Calculated properties

tetragonal MgFePt6 in P4/mmm, no. 123 by r2SCAN with spin–orbit coupling -> bound on the energy product 43 kJ/m³, spin magnetisation 0.47 T